Calculations on Cl6InSnTl (P312, no. 149) with r²SCAN+rVV10 yield an n-type DOS effective mass of 1.5 m0, an effective conduction band density of states (300 K) of 4.5e+19 per cm³, a splitting between the lowest and second-lowest conduction bands of 1.16 eV, a mh of 4.7 m0, an effective hole mass for density of states calculations of 4.1 m0 and a valence-band effective DOS at 300 K of 2.1e+20 per cm³.